Computed values

Compound; Functional; Remark; Mean Born effective charge (BEC) on germanium atoms [e]; Mean Born effective charge (BEC) on sulfur atoms [e]; Mean Born effective charge (BEC) on selenium atoms [e]
glassy Ge₂₆Se₅₂S₂₂; r2SCAN+rVV10; a learned potential made the glass; 2.39; -1.14; -0.72